- SrPt4Ag intermetallic [F-43m]: PET-MAD-S 1.6 (machine-learned potential) frequency of the lowest Γ-point optical mode (negative values denote imaginary frequencies) 66.09 cm^-1
- ZnSeO3·H2O [P21/c]: r2SCAN+rVV10 √⟨u_a²⟩ of Se at 298 K 0.095 Å, rms displacement of Se along the b axis at 298 K 0.106 Å, rms thermal displacement of Se atoms parallel to c at 298 K 0.089 Å, √⟨u_a²⟩ of O at 298 K 0.106 Å, rms displacement of O along the b axis at 298 K 0.140 Å, rms thermal displacement of O atoms parallel to c at 298 K 0.101 Å
- Nb2SiTe4 [P21/c], temperature: 600, bands: hse06, carriers: holes, doping: 19: r2SCAN's bands fitted to HSE06's (with spin-orbit coupling) energy gap Eg of the band structure used, at the HSE06+SOC level 0.36 eV
- sodium silver copper bromide (NaAgCuBr5) [C2/c]: r2SCAN+U+rVV10 electric field gradient (EFG) Vzz at sodium nuclei 0.50 ×10²¹ V/m², EFG asymmetry parameter η at the Na site 0.42, unsigned quadrupole coupling constant (QCC) of Na 1.26 MHz, highest ν_NQR(Na) 0.648 MHz, electric field gradient (EFG) Vzz at silver nuclei -5.74 ×10²¹ V/m², EFG asymmetry parameter η at the Ag site 0.17